First-principles data

Calculations on MgAg2GeS2Te2 (#42) with HISS yield a cell volume V of 854.7 Å³, a number of atoms in the cell of 32 and a volume per atom of 26.71 Å³.
Calculations on MnRh2In (P4/mmm) with optB86b-vdW yield a unit cell volume (Z = 1) of 60.43 Å³.
Calculations on AlCoMn2Sc2 (#12) with PET-OMat-S (machine-learned potential) yield a volume of the unit cell of 177.3 Å³, a number of atoms in the cell of 12 and a volume per atom of 14.78 Å³.
With r²SCAN, we obtain for TiThBa2O6 (#148) a cell volume V (hexagonal axes, Z = 3) of 462.9 Å³.
Calculations on Sn4Au2Ag (#166) with r²SCAN yield a cell volume V (hexagonal axes) of 504.4 Å³ and a number of formula units Z of 3.
With GGA-PBEsol, we obtain for NiPt6Ga (P4/mmm) a cell volume (8 atoms) of 114.8 Å³.
With r²SCAN+D4, we obtain for Cd2Mg2STe3 (#8) a cell volume V (16 atoms) of 498.8 Å³ and a volume per atom of 31.17 Å³.
Calculations on SrCaZnGeS5 (Pca21) with r²SCAN yield a conventional cell volume of 821.9 Å³, a number of atoms in the cell of 36 and a volume per atom of 22.83 Å³.
With WC, we obtain for NbTaCs2O6 (#225) a unit-cell volume (40 atoms) of 549.7 Å³.
With DFT-LDA, we obtain for zinc-blende SnGe a volume of the unit cell of 226.3 Å³ and a number of formula units Z of 4.
Calculations on Hf2SrBaO6 (#121) with r²SCAN yield a unit-cell volume (20 atoms) of 282.8 Å³.
Calculations on LuY3B4 (#8) with GGA-PBEsol yield a cell volume (16 atoms) of 277.6 Å³.